DFT results

| Formula | Symmetry | System | Theory | Least direct gap by G0W0 from r2SCAN [eV] | Excess of the least direct gap over the band gap by G0W0 from r2SCAN [eV] |
|---|---|---|---|---|---|
| Rb4SnO4 | P212121 | start: r²SCAN | G0W0@r2SCAN | 4.91 | 0.09 |
| TlPF₆ (thallous hexafluorophosphate) | R3̄, no. 148 | start: r²SCAN | G0W0@r2SCAN | 10.10 | 0.05 |
| LaAuO2 | P63/mmc | start: r²SCAN | G0W0@r2SCAN | 4.20 | 0.09 |